Calculations on K₄ZnCrSe₄ in Cmme with PBE yield a net magnetization of 0.00 μB/atom.
Calculations on Dy₃Hg₂CdSn₂ in Cmcm with r²SCAN (remark: 4f moments left out) yield a net magnetization of 0.00 μB/atom.
Calculations on C₄O₂S₄ in P2₁/c with HSE06+D3 yield a net magnetization of 0.00 μB/atom.
With r2SCAN+rVV10, we obtain for CsAuHfSe2S in Cmcm a net magnetization of 0.00 μB/atom.
Calculations on SiSeS in I4₁22 with r2SCAN+rVV10 yield a net magnetization of 0.00 μB/atom.
With PBE, we obtain for HgPtF₆ in R3̄ a net magnetization of 0.00 μB/atom.
Calculations on diarsenic triselenide (As₂Se₃) in R3̄m with r2SCAN+rVV10 yield a net magnetization of 0.00 μB/atom.
With r²SCAN, we obtain for TiCrP in P-62m a net magnetization of 0.09 μB/atom.